When SrZnPH (P4/nmm) is calculated with r2SCAN, harmonic, at constant volume, the harmonic heat capacity CV at 298 K (r2SCAN) is 76.8 J/(mol K).
When the tantalum phosphide TaP (P6̄m2, No. 187) is calculated with DFT (PBEsol), the lowest Γ-point phonon frequency excluding acoustic modes (imaginary reported as negative) is 346.9 cm⁻¹, the mean coefficient of linear thermal expansion at T = 300 K is 4.988 ppm/°C, the Grüneisen constant γ at 300 K is 1.357, the Cp (300 K) is 43.62 J/(mol K) and the S_298.15 is 48.64 J/(mol K).
When LuRhSn intermetallic (P6̄2m, No. 189) (element: Sn) is calculated with PBEsol, harmonic, at constant volume, the PBEsol harmonic phonon heat capacity CV at 298 K is 72.6 J/(mol K).
We ran PET-MAD, anharmonic (SCPH), at 300 K, on a structure that the potential relaxed and DFT didn't on Th2SnPo (R-3m) (temperature: 300) and found that its mean atomic volume at 300 K by SCPH with a machine-learned force field (MLFF) is 33.75 Å3/atom and its S_vib (300 K, SCPH, MLIP) is 190.8 J/(mol K).
When the tungsten palladium phosphide WPdP₈ (P3̄1c, No. 163) is calculated with PBEsol, harmonic, at constant volume, the PBEsol harmonic phonon heat capacity CV at 298 K is 210 J/(mol K).
When Heusler LuPd₂Sn is calculated with PET-OMAD-S (machine-learned potential), the lowest Γ-point phonon frequency excluding acoustic modes (imaginary reported as negative) is 74.90 cm⁻¹, the mean coefficient of linear thermal expansion at T = 300 K is 18.61 ppm/°C, the Grüneisen constant γ at 300 K is 3.003, the Cp (300 K) is 102.72 J/(mol K) and the S_298.15 is 186.36 J/(mol K).
When hcp Hf (P63/mmc) is calculated with DFT (PBEsol), the lowest Γ-point phonon frequency excluding acoustic modes (imaginary reported as negative) is 79.79 cm⁻¹, the mean coefficient of linear thermal expansion at T = 300 K is 6.370 ppm/°C, the Grüneisen constant γ at 300 K is 1.142, the Cp (300 K) is 25.18 J/(mol K) and the S_298.15 is 44.96 J/(mol K). Experiment gives Hf (P63/mmc) a linear thermal expansion coefficient of 6 10⁻⁶/K (hexagonal), a Grüneisen parameter of 0.98, a heat capacity of 26.1 J/(mol K) (α, hcp, 298 to 373 K) and a standard entropy of 10.41 cal/(mol K) (hexagonal, 298 K).
When Zr₂TiTc₂ intermetallic (I4mm, No. 107) is calculated with a learned potential, harmonic, at constant volume, on a structure that the potential relaxed and DFT didn't, the lattice specific heat Cv at 298 K (harmonic phonons, ML potential) is 117.5 J/(mol K).
We ran DFT (PBEsol) on AuCu3-type LaSn₃ and found that its mean coefficient of linear thermal expansion at T = 300 K is 16.76 ppm/°C, its Grüneisen constant γ at 300 K is 2.046, its Cp (300 K) is 102.80 J/(mol K) and its S_298.15 is 190.40 J/(mol K). Measurements on LaSn3 (Pm-3m) find a linear thermal expansion coefficient of 18.8 10⁻⁶/K (293 K).
When perovskite KMgF₃ (Pm3̄m, No. 221) is calculated with PET-OMAD-S (machine-learned potential), the lowest Γ-point phonon frequency excluding acoustic modes (imaginary reported as negative) is 139.4 cm⁻¹, the mean coefficient of linear thermal expansion at T = 300 K is 18.40 ppm/°C, the Grüneisen constant γ at 300 K is 1.411, the Cp (300 K) is 110.75 J/(mol K) and the S_298.15 is 125.95 J/(mol K). Experimentally, KMgF3 (Pm-3m) has a Grüneisen parameter of 1.6.
When Cu2CdGeO4 (C222) (element: Cu) is calculated with r2SCAN, harmonic, at constant volume (remark: relaxed again to a b axis 10% shorter than its try's), the harmonic heat capacity CV at 298 K (r2SCAN) is 156.0 J/(mol K).
When TiAl₂ intermetallic (Cmcm, No. 63) is calculated with DFT (PBEsol), the lowest Γ-point phonon frequency excluding acoustic modes (imaginary reported as negative) is 173.0 cm⁻¹, the mean coefficient of linear thermal expansion at T = 300 K is 10.72 ppm/°C, the Grüneisen constant γ at 300 K is 1.482, the Cp (300 K) is 68.88 J/(mol K) and the S_298.15 is 72.75 J/(mol K).
When the tantalum hydride TaH₂ (Fm3̄m, No. 225) (element: H) is calculated with PBEsol, harmonic, the top-to-bottom frequency ratio of the lowest-lying gap in the PBEsol phonon spectrum (1 when there is no gap) is 7.38, the ZPE (PBEsol) is 165.5 meV/atom, the harmonic lattice entropy at 298 K from PBEsol phonons is 43.2 J/(mol K), the PBEsol harmonic phonon heat capacity CV at 298 K is 28.5 J/(mol K), the phonon band centre of the H sublattice (DFT-PBEsol) is 1277 cm⁻¹ and the H RMS thermal displacement per Cartesian direction at 298 K from PBEsol is 0.132 Å.
When bromargyrite (AgBr) (under 8 GPa) is calculated with DFT (PBEsol), the mean coefficient of linear thermal expansion at T = 300 K is 12.56 ppm/°C, the Grüneisen constant γ at 300 K is 1.761, the Cp (300 K) is 49.66 J/(mol K) and the S_298.15 is 92.50 J/(mol K). In experiments on AgBr (Fm-3m) at ambient pressure, the Grüneisen parameter is 2.28 (derived from expansion, compressibility and heat capacity). In experiments on AgBr (bromargyrite, Fm-3m) at ambient pressure, the standard entropy is 25.6 cal/(mol K) (298 K). In experiments on AgBr (cubic, Fm-3m) at ambient pressure, the linear thermal expansion coefficient is 33.8 10⁻⁶/K and the heat capacity is 52.38 J/(mol K).
When the zirconium gallium silicide Zr₅Ga₂Si (Cmcm, No. 63) is calculated with PET-MAD, quasi-harmonic to first order, at constant pressure (on a structure that the potential relaxed and DFT didn't), the heat capacity at constant pressure at 300 K by a learned potential is 188.8 J/(mol K).
When MoW₂ intermetallic (I4/mmm, No. 139) is calculated with PET-OMAD-S (machine-learned potential), the S_298.15 is 96.12 J/(mol K).
We ran PET-OMAD-S (machine-learned potential) on the lanthanum iridium silicide LaIr₂Si₂ (I4/mmm, No. 139) and found that its lowest Γ-point phonon frequency excluding acoustic modes (imaginary reported as negative) is 105.7 cm⁻¹, its mean coefficient of linear thermal expansion at T = 300 K is 4.393 ppm/°C, its Grüneisen constant γ at 300 K is 0.921, its Cp (300 K) is 112.85 J/(mol K) and its S_298.15 is 150.45 J/(mol K).
When N2S3Cl2 (P21) is calculated with a learned potential, harmonic, at constant volume, on a structure that the potential relaxed and DFT didn't, the lattice specific heat Cv at 298 K (harmonic phonons, ML potential) is 134.4 J/(mol K).
When MgPtAl₂ intermetallic (Cmcm, No. 63) (element: Pt) is calculated with PET-MAD, harmonic, at constant volume, on a structure that the potential relaxed and DFT didn't, the lattice specific heat Cv at 298 K (harmonic phonons, ML potential) is 91.6 J/(mol K).
When the lanthanum scandium aluminum oxide La₂ScAlO₆ (R3̄, No. 148) is calculated with r2SCAN, harmonic, the band-edge frequency ratio f_upper/f_lower of the first phononic bandgap calculated with r2SCAN (1 if no gap exists) is 1, the r2SCAN ZPE is 63.7 meV/atom, the entropy of lattice vibrations at 298 K at the r2SCAN level is 203 J/(mol K) and the harmonic heat capacity CV at 298 K (r2SCAN) is 194 J/(mol K).
When Dy4Pd5Bi4 (P-43m) is calculated with a learned potential, quasi-harmonic to first order, at constant pressure, on a structure that the potential relaxed and DFT didn't, the heat capacity at constant pressure at 300 K by a learned potential is 326 J/(mol K).
We ran PET-OMAD-S (machine-learned potential) on ordered In₀.₅Ga₀.₅P₀.₅As₀.₅ (R3m, No. 160) and found that its lowest Γ-point phonon frequency excluding acoustic modes (imaginary reported as negative) is 51.50 cm⁻¹, its mean coefficient of linear thermal expansion at T = 300 K is 5.364 ppm/°C, its linear thermal expansion coefficient perpendicular to the c axis at 300 K is 5.879 ppm/°C, its linear thermal expansivity along c at 300 K is 4.335 ppm/°C, its Grüneisen constant γ at 300 K is 0.638 and its Cp (300 K) is 46.08 J/(mol K).
We ran r2SCAN, harmonic on Ca2ScNbO6 (R3) and found that its band-edge frequency ratio f_upper/f_lower of the first phononic bandgap calculated with r2SCAN (1 if no gap exists) is 1.04, its r2SCAN ZPE is 63.5 meV/atom and its entropy of lattice vibrations at 298 K at the r2SCAN level is 191 J/(mol K).
We ran PBEsol, harmonic, at constant volume on Ca₃Cd₂ intermetallic (P4/mbm, No. 127) and found that its PBEsol harmonic phonon heat capacity CV at 298 K is 121.5 J/(mol K).
When Ce4U3O12 (P-3m1) is calculated with PET-OMat, harmonic, at constant volume, on a structure that the potential relaxed and DFT didn't, the lattice specific heat Cv at 298 K (harmonic phonons, ML potential) is 412 J/(mol K).
When gamma-MoC is calculated with PET-OMAD-S (machine-learned potential), the S_298.15 is 28.20 J/(mol K). In the lab, MoC (phase not stated) shows a standard entropy of 36.7 J/(mol K) (298.15 K).
We ran r2SCAN, harmonic on LiNi2Si (Fm-3m) (element: Ni) and found that its band-edge frequency ratio f_upper/f_lower of the first phononic bandgap calculated with r2SCAN (1 if no gap exists) is 1.42, its r2SCAN ZPE is 54.5 meV/atom, its entropy of lattice vibrations at 298 K at the r2SCAN level is 87.6 J/(mol K), its mean vibration frequency of nickel atoms with the r²SCAN meta-GGA is 183 cm⁻¹, its Ni-sublattice mean force constant at the r2SCAN level is 132 N/m and its one-dimensional root-mean-square displacement of nickel at 0 K from r2SCAN is 0.0417 Å.
When CdZn2Se2Te (P3m1) is calculated with DFT (PBEsol), the lowest Γ-point phonon frequency excluding acoustic modes (imaginary reported as negative) is 33.55 cm⁻¹, the mean coefficient of linear thermal expansion at T = 300 K is 6.480 ppm/°C, the linear thermal expansion coefficient perpendicular to the c axis at 300 K is 7.303 ppm/°C, the linear thermal expansivity along c at 300 K is 4.836 ppm/°C, the Grüneisen constant γ at 300 K is 0.696 and the Cp (300 K) is 144.24 J/(mol K).
We ran r2SCAN+rVV10, harmonic, at constant volume on KAlSiO₄ (R3̄m, No. 166) and found that its harmonic heat capacity CV at 298 K (r2SCAN) is 117.6 J/(mol K). Measurements on KAlSiO4 (kaliophilite) find a heat capacity of 119.8 J/(mol K) (298 K).
When LaAu2 (I4/mmm) is calculated with PBEsol, harmonic, at constant volume, the PBEsol harmonic phonon heat capacity CV at 298 K is 73.8 J/(mol K).
When Ca4Ge3Si2O14 (P321) is calculated with a learned potential, harmonic, on a structure that the potential relaxed and DFT didn't, the upper-to-lower edge frequency ratio of the lowest phonon band gap (machine-learning potential, 1 if no gap) is 1.14, the zero-point vibrational energy (ZPVE) from a machine-learning interatomic potential is 78.8 meV/atom and the MLIP vibrational entropy S_vib at 298 K is 419 J/(mol K).
We ran r2SCAN, harmonic on Cd₄B₆O₁₃ (I4̄3m, No. 217) (element: Cd) and found that its band-edge frequency ratio f_upper/f_lower of the first phononic bandgap calculated with r2SCAN (1 if no gap exists) is 1.06, its r2SCAN ZPE is 102.2 meV/atom, its entropy of lattice vibrations at 298 K at the r2SCAN level is 324 J/(mol K), its mean vibration frequency of cadmium atoms with the r²SCAN meta-GGA is 135 cm⁻¹, its Cd-sublattice mean force constant at the r2SCAN level is 175 N/m and its one-dimensional root-mean-square displacement of cadmium at 0 K from r2SCAN is 0.0371 Å.